Q: What does SOGGA give for Sc_W in tetragonal CaWO4 (sublattice concentration 1/8)?
A: The net spin magnetization integrated over the cell is 3 μB and the highest spin moment of any atom is 0.499 μB.

Task: estimate the EV93 result for S substituting for Cl in FrCdCl3 in P63/mmc (1 in 18).
Answer: net spin magnetization integrated over the cell 1.001 μB and highest spin moment of any atom 0.535 μB

Task: estimate the revTPSS result for Co_Cu (site 2 of 2) in Cu2NiSnO4 in #10 (25% Co substitution).
Answer: net spin magnetization integrated over the cell 6 μB and highest spin moment of any atom 1.920 μB